Compound  Symmetry  Theory  Elastic constant (C24) [GPa]  Elastic constant (C25) [GPa]  Elastic constant (C26) [GPa]  Elastic constant (C34) [GPa]  Elastic constant (C35) [GPa]  Elastic constant (C36) [GPa]
Cu3Fe4(PO4)6  P-1  r²SCAN+U  21.9  -3.5  -5.1  -4.3  -13.9  10.2